First-principles data

Within BEEF-vdW, a (001)-oriented surface of Ca4In2O (I4_1/amd) (13.7 Å thick) is found to have a work function Φ of 3.35 eV.
Within r²SCAN, a (100)-oriented surface of LiMg3Hg (Cmcm) is found to have a work function Φ of 3.91 eV.